crystal & symmetry & method & remark & result \\
\hline
Li2Si4O9 & P42 & r2SCAN+rVV10 & - & unit-cell volume (30 atoms) 371.1 Å³ \\
Mg2LiNi3In2 & P-4m2 & DFT-PBEsol & doubtful: the cell isn't fully relaxed & unit-cell volume (8 atoms) 119.3 Å³; volume per atom 14.91 Å³ \\
V6MnRu & P4/mmm & SevenNet-0 (machine-learned potential) & - & unit-cell volume (Z = 1) 103.7 Å³ \\
HoAu3 & Pmmn & DFT-HSE06 & - & unit-cell volume 156.8 Å³; number of formula units Z 2 \\
YCoAl5 & P4/mmm & MACE-MPA-0 (machine-learned potential) & - & unit-cell volume (7 atoms) 120.6 Å³ \\
GeBi2S2Te2 & Cm & DFT-r2SCAN & - & unit-cell volume (Z = 4) 886.4 Å³ \\
Nb2VSi6 & C222 & DFT-r2SCAN & - & unit-cell volume 250.7 Å³; number of atoms in the cell 18 \\
K2CuIO6 & Fm-3m & r2SCAN+rVV10 & - & unit-cell volume 483.6 Å³; number of atoms in the cell 40 \\
CsCuSe2 & Cmcm & r2SCAN+rVV10 & - & unit-cell volume (16 atoms) 578.1 Å³ \\
FeCo8 & I4/mmm & DFT-r2SCAN & - & unit-cell volume (18 atoms) 196.4 Å³ \\
LaIBr2 & Cmc21 & optB88-vdW & - & unit-cell volume 553.2 Å³; number of formula units Z 4 \\
Ga2Ti2O7 & P21/c & DFT-HSE06 & - & unit-cell volume (Z = 2) 279.3 Å³ \\